Calculated properties

Formula	Space group	Theory	Result
brezinaite (Cr3S4)	-	r2SCAN+DMFT at 600 K with a fixed double counting	sensitivity of the electrical resistivity to a factor-of-ten decrease in the assumed scattering rate 3 %; thermoelectric power factor S²σ of the paramagnetic phase at 600 K from DMFT 0.6 μW/(cm K²); electronic contribution to the thermal conductivity of the paramagnetic phase at 600 K (DMFT) 2.6 W/(m·K)
η-W6Fe6C	-	r2SCAN+DMFT at 600 K with a fixed double counting	sensitivity of the electrical resistivity to a factor-of-ten decrease in the assumed scattering rate 41 %; electronic contribution to the thermal conductivity of the paramagnetic phase at 600 K (DMFT) 18.9 W/(m·K)
iron germanide (Fe5Ge)	P-3m1	r2SCAN+DMFT at 600 K with a fixed double counting	sensitivity of the electrical resistivity to a factor-of-ten decrease in the assumed scattering rate 6 %; thermoelectric power factor S²σ of the paramagnetic phase at 600 K from DMFT 0.0 μW/(cm K²); electronic contribution to the thermal conductivity of the paramagnetic phase at 600 K (DMFT) 10.8 W/(m·K)